1. SrMgZnP2 in P3m1: LAK volume of the unit cell (5 atoms) 111.0 Å³
2. Mg$_{2}$Cd$_{4}$SSe$_{5}$ in P1: PBEsol volume of the unit cell 322.9 Å³, number of atoms in the cell 12
3. AlB$_{4}$N$_{5}$ in I-4m2: PET-OMAD-S (machine-learned potential) volume of the unit cell (Z = 2) 133.6 Å³
4. HfTiTe in P4/nmm: r²SCAN+rVV10 volume of the unit cell 137.5 Å³, number of formula units Z 2, volume per atom 22.91 Å³
5. NaSc(SeO3)2 in Pnma, #62: r2SCAN volume of the unit cell (40 atoms) 572.8 Å³
6. GeSiO$_{4}$ in F-43m: r2SCAN volume of the unit cell (24 atoms) 449.3 Å³
7. Ni$_{2}$ZnHgSb$_{4}$ in P-3m1: PBEsol volume of the unit cell 328.7 Å³, number of formula units Z 2
8. CuPt-ordered Ga$_{2}$PAs: PBEsol volume of the unit cell (hexagonal axes) 256.1 Å³, number of formula units Z 3
9. cristobalite-type GeO$_{2}$ in P4$_{1}$2$_{1}$2: PBE volume of the unit cell (12 atoms) 189.8 Å³
10. MgB$_{4}$N$_{4}$ in P-3m1: r2SCAN volume of the unit cell (9 atoms) 59.76 Å³, volume per atom 6.640 Å³
11. ZnTe in Pmmn: BEEF-vdW volume of the unit cell (Z = 6) 392.6 Å³
12. FeIn$_{2}$Al$_{2}$O$_{6}$N in P6$_{3}$mc: r²SCAN+U volume of the unit cell 265.7 Å³, number of atoms in the cell 24
13. Sc3InO in Pm-3m: SevenNet-0 (machine-learned potential) volume of the unit cell (5 atoms) 87.89 Å³, volume per atom 17.58 Å³
14. Ti$_{4}$C$_{3}$ in C2/m: r2SCAN volume of the unit cell 162.4 Å³, number of formula units Z 2, volume per atom 11.60 Å³
15. Bi$_{2}$O$_{3}$ in P-4b2: r2SCAN volume of the unit cell 370.9 Å³, number of formula units Z 4
16. InAlP$_{2}$ in P3m1: LDA volume of the unit cell 90.28 Å³, number of atoms in the cell 4
17. TaNbWZn in I4/mmm: PBEsol volume of the unit cell (16 atoms) 257.7 Å³
18. Zr$_{2}$Ti$_{3}$Ge$_{4}$ in P2$_{1}$/c: r2SCAN volume of the unit cell (Z = 2) 307.0 Å³, volume per atom 17.06 Å³
19. Lu$_{4}$Si$_{3}$GeO$_{14}$ in Pm: r2SCAN volume of the unit cell 275.0 Å³, number of atoms in the cell 22
20. TiWMoSi$_{6}$ in Fmm2: TM volume of the unit cell (36 atoms) 483.9 Å³
21. ScHf$_{3}$Ge$_{4}$ in Pm: r2SCAN volume of the unit cell 146.7 Å³, number of formula units Z 1
22. Na2PbMgO4 in P2/m: PBEsol volume of the unit cell 97.12 Å³, number of atoms in the cell 8, volume per atom 12.14 Å³
23. BP in P6$_{3}$/mmc: r2SCAN volume of the unit cell 75.16 Å³, number of formula units Z 2
24. Sc$_{2}$HgAl in P4/mmm: SOGGA volume of the unit cell (4 atoms) 79.34 Å³